First-principles data

Compound & Space group & System & Functional & Volume [Å³/atom] \\
\hline
Sc2Zn3Al & P63/mmc & - & MACE-MPA-0 (machine-learned potential) & 17.0 \\
Ga3N2Sb & Cm & - & PBEsol & 16.0 \\
Sr$_2$Pd$_3$AlSi$_4$ & P$\bar{4}$m2, #115 & - & r2SCAN & 18.7 \\
Ti$_2$Al$_2$CN & Imm2, #44 & - & HSE06 & 12.1 \\
Cd5HgS4Te2 & P3m1 & - & r2SCAN & 28.6 \\
Cu$_5$Al$_6$ & Immm, #71 & - & PET-OMat-S (machine-learned potential) & 14.0 \\
Hf$_4$Ag$_3$PdCu$_4$ & Fmm2, #42 & - & PET-MAD-S 1.6 (machine-learned potential) & 16.5 \\
Ag$_2$ZnGeSSe$_3$ & Cm, #8 & - & PBEsol & 23.4 \\
PbHgTc$_2$O$_8$ & R$\bar{3}$m, #166 & - & r2SCAN & 19.5 \\
AgCu2Al & I-4m2 & - & r2SCAN & 13.6 \\
VPbO$_2$ & R$\bar{3}$m, #166 & - & MACE-MPA-0 (machine-learned potential) & 15.0 \\
In2TeS & Pmn21 & +2.4% uniaxial strain along [001] & PBEsol & 27.3 \\